DFT (PBEsol) run on NiAuSn intermetallic in I4/mmm, #139 finished: cell volume V = 203.6 Å³, number of formula units Z = 4, volume per atom = 16.96 Å³